{"compound": "La6NiGe2", "space_group": "P-62m", "method": "r2SCAN", "La–Ni nearest-neighbor distance [Å]": 2.90, "La–Ge nearest-neighbor distance [Å]": 3.21}
{"compound": "V2O4(OH)", "space_group": "C2/m", "method": "r2SCAN+U", "O–H nearest-neighbor distance [Å]": 0.98, "V–O nearest-neighbor distance [Å]": 1.60}
{"compound": "Li2SrPH", "space_group": "Cmcm", "method": "r2SCAN", "Li–H nearest-neighbor distance [Å]": 1.92, "Li–P nearest-neighbor distance [Å]": 2.51, "Sr–H nearest-neighbor distance [Å]": 2.82}
{"compound": "Na2PbSnS4", "space_group": "Pmn21", "method": "r2SCAN+rVV10", "Sn–S nearest-neighbor distance [Å]": 2.39, "Pb–S nearest-neighbor distance [Å]": 2.63, "Na–S nearest-neighbor distance [Å]": 2.73}
{"compound": "Li2Au5Cd", "space_group": "I4/mmm", "method": "r2SCAN", "Au–Au nearest-neighbor distance [Å]": 2.87, "Au–Cd nearest-neighbor distance [Å]": 2.87, "Li–Au nearest-neighbor distance [Å]": 2.87}
{"compound": "CrNb3Se6", "space_group": "P1", "method": "r2SCAN", "Nb–Se nearest-neighbor distance [Å]": 2.51, "Cr–Se nearest-neighbor distance [Å]": 2.53}
{"compound": "In4Bi", "space_group": "Cmce", "method": "r2SCAN+rVV10", "In–In nearest-neighbor distance [Å]": 3.03, "In–Bi nearest-neighbor distance [Å]": 3.20}
{"compound": "DyFe5P3", "space_group": "Pnma", "method": "r2SCAN", "Fe–P nearest-neighbor distance [Å]": 2.27, "Dy–P nearest-neighbor distance [Å]": 2.82}
{"compound": "Sc2Cu4Ga3", "space_group": "Cmce", "method": "r2SCAN", "Cu–Ga nearest-neighbor distance [Å]": 2.44, "Sc–Cu nearest-neighbor distance [Å]": 2.84}
{"compound": "Na2InPuBr8", "space_group": "P2/m", "method": "r2SCAN+U", "In–Br nearest-neighbor distance [Å]": 2.63, "Pu–Br nearest-neighbor distance [Å]": 2.82, "Na–Br nearest-neighbor distance [Å]": 2.88}
{"compound": "Sr2FeCrAsO3", "space_group": "P4/nmm", "method": "r2SCAN", "Cr–O nearest-neighbor distance [Å]": 1.88, "Fe–As nearest-neighbor distance [Å]": 2.44, "Sr–O nearest-neighbor distance [Å]": 2.44}
{"compound": "CuAgZnGa", "space_group": "P4mm", "method": "r2SCAN", "Cu–Ga nearest-neighbor distance [Å]": 2.57, "Cu–Zn nearest-neighbor distance [Å]": 2.57, "Ag–Ag nearest-neighbor distance [Å]": 2.81}